{"formula": "MgCoSnO4", "sg": "Imma, no. 74", "case": "for T = 600 K", "xc": "r2SCAN+U", "upper cut-off frequency enclosing 50% of the integrated spectral thermal conductivity κ(ω) [cm-1]": 64, "upper cut-off frequency enclosing 90% of the integrated spectral thermal conductivity κ(ω) [cm-1]": 162}
{"formula": "CuIn4AlSe8", "sg": "P-42m, no. 111", "case": "for T = 600 K", "xc": "r2SCAN+rVV10", "upper cut-off frequency enclosing 50% of the integrated spectral thermal conductivity κ(ω) [cm-1]": 28, "upper cut-off frequency enclosing 90% of the integrated spectral thermal conductivity κ(ω) [cm-1]": 61}
{"formula": "BeIn2S4", "sg": "I-42m, no. 121", "case": "for T = 300 K", "xc": "r²SCAN", "upper cut-off frequency enclosing 50% of the integrated spectral thermal conductivity κ(ω) [cm-1]": 34, "upper cut-off frequency enclosing 90% of the integrated spectral thermal conductivity κ(ω) [cm-1]": 74}